Calculated properties

PBEsol predicts that LiMoAlSi (P4/nmm) has an average volume per atom of 13.4 Å^3/atom.